Computed values

At the PBEsol level, intermetallic TaMo2Ga in P4/nmm shows a formation energy per atom of -0.09 eV atom⁻¹.
According to PBEsol, lutetium niobium oxide (LuNbO4) in P2/c has an isotropic shear modulus μ (Hill approximation) of 68.50 GPa, an aggregate Young's modulus Y (VRH) of 180.4 GPa, a Hill-averaged Poisson ratio of 0.317, a longitudinal wave speed cL in a polycrystal of 5.695 km s⁻¹ and a transverse acoustic velocity vT in polycrystalline form of 2.950 km s⁻¹.
At the r2SCAN with HSE06 band edges level, a phosphorus monovacancy in alpha-CdP2 (Wyckoff position 4a at (0.01, 0.73, 0.15), chemical potentials most favourable to the defect) shows a formation energy at the VBM for charge state +2 of 1.54 eV, a formation energy at the VBM for charge state +1 of 1.06 eV, a formation energy at the VBM for charge state 0 of 1.98 eV, a formation energy at the VBM for charge state -1 of 3.06 eV, a formation energy at the VBM for charge state -2 of 4.97 eV and a formation energy at the VBM for charge state -3 of 7.02 eV.
At the r2SCAN level, InGeNbO6 in P42nm shows a mean LO phonon frequency ωLO of 83 meV.
According to r2SCAN, Hf2Fe5GeB2 in P4/mbm has a Hf 5d partial density of states at the Fermi level per eV per Hf atom of 0.25, a Fe 3d partial density of states at the Fermi level per eV per Fe atom of 0.67, a Ge 4s partial density of states at the Fermi level per eV per Ge atom of 0.011, a Ge 4p partial density of states at the Fermi level per eV per Ge atom of 0.058 and a B 2p partial density of states at the Fermi level per eV per B atom of 0.095.
At the r2SCAN level, NaLiPbGeS4 in I-4 shows an electron effective mass m* of 0.46 m₀.
At the r2SCAN+rVV10 level, I-42d AgGaSe2(101) on I-42d CdSnP2(101) (remark: this method missed its lab check) shows a valence-band edge of the film above that of the substrate of -0.03 eV and a conduction-band edge of the film above that of the substrate of -0.05 eV.
According to r2SCAN+rVV10, CaTc2O8 in P-3m1 has a hole effective mass in the ab plane of 5.6 m₀ and a hole effective mass along c of 4.0 m₀.